DFT results

Calculations on SrRuOsP2 (I-4m2) with r²SCAN yield a wavelength (dip in reflectance) of 510 nm and a reflectance (dip in reflectance) of 36 %.